Calculated properties

Task: estimate the PET-OMat-S (machine-learned potential) result for TiNi6Pb in P4/mmm (remark: without LO-TO splitting).
Answer: highest Γ-point phonon frequency 272 cm-1

Q: What does HSE06 give for Nb6Rb3SBr17 in C2/c?
A: The calculated band gap is 0.83 eV.

Task: estimate the r2SCAN result for BiAg3F6 in P2_1/c.
Answer: shear modulus μ 7.2 GPa, E 20.5 GPa, Poisson ratio 0.43, ρ 6.74 g/cm^3, bulk modulus of elasticity 37.4 GPa and elastic anisotropy index Aᵁ 1.9

Q: What does r2SCAN give for As and Pd on each other's sites in Ca3Pd4As4 in Immm (charge: 0)?
A: The energy cost of swapping two nearby atoms is 1.12 eV.

Q: What does GW (G0W0@r2SCAN) give for SnBeAsP in Cc?
A: The calculated smallest direct band-gap energy Eg,dir is 1.71 eV, the quasi-particle pole strength at the valence band top is 0.78, the quasiparticle weight at the conduction band minimum is 0.79, the bandgap calculated with spin–orbit coupling (SOC) is 1.53 eV and the calculated lowest direct bandgap including spin-orbit interaction is 1.66 eV.

Task: estimate the r2SCAN+rVV10 result for C11H22INO2 in P2_1.
Answer: EFG Vzz (N) -0.30 ×10²¹ V/m², EFG asymmetry (N) 0.70, absolute value of the nuclear quadrupole coupling constant of nitrogen 0.149 MHz, N NQR frequency ν_NQR (highest line) 0.138 MHz, EFG Vzz (I) -7.39 ×10²¹ V/m² and EFG asymmetry (I) 0.46

Q: What does HSE06 give for CuAgBa2P2 in P-6m2?
A: The mean atomic volume is 25.0 Å³/atom.

Task: estimate the PBEsol result for CuAgRh4 in Amm2.
Answer: ΔEf 0.23 eV atom⁻¹

Q: What does HSE12s give for In3Tl5Te4 in P3m1?
A: The calculated band gap is 0.00 eV.

Task: estimate the HSE06 result for CuSe in C2/m.
Answer: near-Fermi-level density of states (DOS, window half-width ≈ 0.4 eV) 0.277 states/eV per atom

Q: What does r2SCAN+rVV10 give for CmAs23Te12Se24 in Cm?
A: The ρ is 5.65 g/cm^3, the decomposition energy (negative if stable) is 15 meV atom⁻¹ and the atomisation energy per atom is 2.98 eV atom⁻¹.

Q: What does r2SCAN give for Pt7Co2 in Fmmm?
A: The DOS at the Fermi level is 0.80 per eV per atom.

Q: What does r2SCAN+U give for Os2CuO6 in P4_2/mnm?
A: The calculated band gap is 0.00 eV.

Q: What does r2SCAN give for Al6Ga2Ca in P4/mmm?
A: The Ca 3d projected DOS at the Fermi level (states/eV per Ca atom) is 0.36, the Ga 4s projected DOS at the Fermi level (states/eV per Ga atom) is 0.043, the Ga 4p projected DOS at the Fermi level (states/eV per Ga atom) is 0.31 and the Al 3p projected DOS at the Fermi level (states/eV per Al atom) is 0.22.

Q: What does PBE0@PBE give for AlB5N6 in P3m1?
A: The calculated minimum direct band gap is 7.059 eV.

Task: estimate the PBEsol+DMFT result for substitutional As on the Co site (As_Co) in AlCo2Ta in Fm-3m (substituted fraction x = 1/16).
Answer: largest long-lived d-shell local moment in the paramagnetic state 0.586 μ_B and maximum instantaneous local moment of a d shell 1.474 μ_B

Q: What does HSEsol give for a ZnCsBr3(0 0 1) slab in C2/m (11.6 Å slab)?
A: The calculated band gap is 5.18 eV.

Q: What does HSE06 give for Si2Se in Imma?
A: The calculated smallest direct band-gap energy Eg,dir is 0.86 eV.

Task: estimate the LDA result for an InV2(1 0 0) slab in I4/mmm (7.9 Å slab).
Answer: near-Fermi-level density of states (DOS, window half-width ≈ 0.2 eV) 1.239 states/eV per atom

Task: estimate the r2SCAN result for Ga2VZr6 in P-62m.
Answer: ρ 6.56 g/cm^3

Task: estimate the r2SCANh result for LuMoO4 in P-1.
Answer: ΔEf -2.82 eV atom⁻¹

Q: What does r2SCAN give for K3EuV2O8 in P21/m?
A: The me* (DOS) is 8.3 mₑ, the NC (300 K) is 6e+20 cm⁻³, the energy separation to the next conduction band of the same spin is 0.00 eV, the separation between the spin-up and spin-down conduction band minima is 3.24 eV, the mh is 13 mₑ and the mh* (DOS) is 6.4 mₑ.

Task: estimate the r2SCAN result for a tetragonal As2O5(1 0 0) slab (top layer O, then O and As).
Answer: occupied surface-state energy relative to the VBM 0.46 eV and mean in-plane tensile surface stress -1.0 N/m

Task: estimate the r2SCAN+U result for FeNa4O3 in Cc.
Answer: energy above the convex hull 0.0 meV atom⁻¹ and ρ 2.76 g/cm^3
When FeNa4O3 (Cc) is measured, the density is 2.75 g/cm³ (single crystal).